C9H13N5O3 in P-1 was studied in HSE06 hybrid DFT, where its calculated lowest direct bandgap equals 4.20 eV and its calculated E<sub>gap</sub> with SO coupling equals 4.19 eV.